Computed values

| Formula | Symmetry | Functional | Result |
|---|---|---|---|
| rhombohedral Sc2BiS | R-3m | r2SCAN | unscreened plasma energy of free electrons 3.62 eV; least unscreened plasma energy over polarisations 2.28 eV; lowest plasmon 17.17 eV; sunlight absorbed by an opaque piece 53 %; daylight through a 10 nm film 29 %; width of hyperbolic range 0.06 eV |
| monoclinic HfPtSe3Te | Pm | HSE06+D3(BJ) | calculated band gap 0.49 eV |